Calculated properties

Cd2ZnI6 [P-31m] | Meep, on r²SCAN with the gap of HSE06 | wire-grid polarisation extinction ratio for 193 nm light 36.9 dB | 193 nm transmittance as a wire-grid polarizer 20 %
Li2Er2B2SeO10 [P21/c] | Meep, on r²SCAN with the gap of HSE06 | wire-grid polarisation extinction ratio for 193 nm light 4.7 dB | 193 nm transmittance as a wire-grid polarizer 72 %